Calculated properties

Within GFN1-xTB (tight binding), rhombohedral AgCu8 (R-3) is found to have a ΔE relative to P-31m of 2.17 meV/atom.
Within r2SCAN meta-GGA, tetragonal Al3AuSc4 (P4/mmm) is found to have a nearest-neighbour Sc–Au distance of 2.91 angstrom and a nearest-neighbour Sc–Al distance of 2.92 angstrom.
Within r2SCAN meta-GGA, Al_Si at the IrSi(001)/Si(111) interface (at a coverage of 0.65 × 10¹⁴ atoms cm⁻²) (remark: another sort of site lies lower; an idealized interface; this method failed its lab check) is found to have a change in the conduction-band Schottky barrier with dopant segregation (doped − undoped) of 0.01 eV.
Within r2SCAN meta-GGA, C15 Be2Nb is found to have a formation energy per atom of -0.2 eV/atom. As measured, it has a formation enthalpy of -61.09 kJ/mol (298.15 K).
Within r2SCAN meta-GGA, orthorhombic AlHfMg14 (Amm2) is found to have a resistivity–mean free path product along the worst axis of 21.4 ×10⁻¹⁶ Ω m².
monoclinic BiInTe (P2_1/m) was studied in HSE06 hybrid DFT, where its net spin moment equals 0.0 μB per atom.
Within r2SCAN meta-GGA, orthorhombic C3NbSi2 (Imm2) is found to have an electronic density of states near the Fermi level (within about 0.2 eV) of 0.386 states/eV per atom.
Within r²SCAN+U, WO(PO4) (P212121) is found to have a computed energy band gap of 1.0 eV.
monoclinic GaMoO6W (Pc) was studied in r²SCAN+U, where its vibrational free energy at 50 K equals 71 meV/atom, its vibrational free energy at 100 K equals 70 meV/atom, its vibrational free energy at 200 K equals 63 meV/atom, its vibrational free energy at 298 K equals 48 meV/atom, its vibrational free energy at 600 K equals -31 meV/atom and its vibrational free energy at 1000 K equals -190 meV/atom.
Within r2SCAN meta-GGA, rhombohedral CoHf2V3 (R-3m) (+1% [11-20] uniaxial strain) is found to have a ⟨ε⊥⟩ of -0.322 %.
hexagonal GeHfMn (P-62m) was studied in r2SCAN meta-GGA, where its Fermi-level DOS projected onto Hf 5d orbitals (per eV per Hf atom) equals 0.48, its Fermi-level DOS projected onto Mn 3d orbitals (per eV per Mn atom) equals 0.45, its Fermi-level DOS projected onto Ge 4s orbitals (per eV per Ge atom) equals 0.009 and its Fermi-level DOS projected onto Ge 4p orbitals (per eV per Ge atom) equals 0.17.
Within r2SCAN meta-GGA, tetragonal Ba3N2OZn(110) surface (P4/mmm) (top layer Ba3N2OZn, then Ba3N2OZn) is found to have an energy of occupied surface states above the valence band maximum of 0.24 eV and an azimuthally averaged tensile surface stress of 0.9 N/m.